First-principles data

According to r2SCAN, As$_{4}$GeSnZn$_{2}$ in I$\bar{4}$ (at 300 K) has a cubic forces at classical thermal displacements percent of harmonic of 17, a four phonon percent of heat carrying phonons scattering of 8 and a tunnelling percent of conductivity of 1.

At the r²SCAN+rVV10 shifted to the HSE06 gap level, BiK$_{4}$Pu$_{3}$S$_{8}$ in R$\bar{3}$m shows a computed onset above band gap of 0.05 eV, an onset of direct absorption at 10 per μm of 2.96 eV, a direct absorption at 589 nm of 0.00 per μm and an efficiency of an ideal solar cell 0.5 μm thick by direct absorption of 10.1 %.

At the r²SCAN+rVV10 level, HfHgS$_{2}$ in R3m shows a field gradient's asymmetry (Hf) of 0.01.

According to r2SCAN, Au$_{2}$Ga$_{2}$YZn$_{2}$ in R$\bar{3}$m has a nearest neighbours (Au–Ga) of 2.54 Å, a nearest neighbours (Zn–Ga) of 2.73 Å and a nearest neighbours (Y–Ga) of 3.07 Å.

According to r²SCAN+rVV10, zirconium dichloride in P$\bar{1}$ has a formation energy of -1.96 eV per atom. Experiment gives ZrCl2 (phase not stated) a formation enthalpy of -502 kJ/mol (298.15 K).

At the r2SCAN level, EuF$_{6}$Fr$_{2}$Tl in Fm$\bar{3}$m shows a sizes of spin moments (with spin-orbit coupling, Eu) of 5.86 μB.

According to r²SCAN with HSE06 band edges, Zn-site Li in orthorhombic copper zinc germanium sulfide (in the growth that favours it most) has a formation energy with Fermi level at valence band top (charge 0) of 0.80 eV and a formation energy with Fermi level at valence band top (charge -1) of 0.89 eV.

According to HSE06, Ag on In's site in amorphous InGaZnO4 (remark: this method missed its lab check; a learned potential made the glass) has a standard deviation over sites of the vertical level above valence band (charge +1 to 0) of 0.46 eV, a standard deviation over sites of the vertical level above valence band (charge -1 to 0) of 0.33 eV and a standard deviation over sites of the vertical level above valence band (charge -2 to -1) of 0.13 eV.

According to r2SCAN, Nb$_{2}$Ru$_{9}$V in P4/mmm has a plasma frequency of 6.87 eV, a rms Fermi velocity of 4.95 ×10⁵ m/s, a resistivity times mean free path of 5.62 ×10⁻¹⁶ Ω m², a lowest plasma frequency of 5.89 eV, a highest plasma frequency of 7.31 eV and a resistivity times mean free path along best axis of 5.00 ×10⁻¹⁶ Ω m².

According to r2SCAN, Cu6ZnSn in P-6m2 has an electrons per atom (filled shells, Sn 5p) of 3.5 and a band centre from the Fermi level (filled shells, Sn 5p) of -4.33 eV.

According to PET-MAD-S 1.6 (machine-learned potential), RbKAlF5 in Pmmm has a formation energy of -3.54 eV per atom.

According to r²SCAN+U, Br$_{6}$KNaU in P$\bar{3}$1c has a computed least direct gap of 1.82 eV and a computed band gap with spin-orbit coupling of 1.46 eV.

At the r²SCAN+U+rVV10 level, Br$_{8}$Mg$_{3}$V in R$\bar{3}$m shows a hole mass (in the ab plane) of 10 m_e and a hole mass (along c) of 17 m_e.

According to r²SCAN+rVV10, K$_{4}$S$_{4}$Si in P4$_{2}$/nmc has a formation energy of -1.37 eV per atom.

At the r²SCAN+U and HSE06 level, Co3MnS4 in P-43m shows a largest shear thickness coupling k2 of 3.4 %, a largest clamped film e31f of 0.26 C/m² and a largest harvesting figure of 0.99 GPa.

According to r²SCAN+rVV10, Ta(110)/1L HfSe$_{2}$ (remark: the sheet didn't stay whole) has a unrelaxed work of separation of 2.526 J/m², a spacing of 2.182 Å, a work function of the contact of 4.963 eV and a change of vacuum level on adding the sheet of -0.370 eV.